Calculated properties

Formula  Symmetry  Functional  Average distance between S and its 3 nearest neighbours [Å]
Ga3Te2S  C2/m  r²SCAN+D3(BJ)  2.385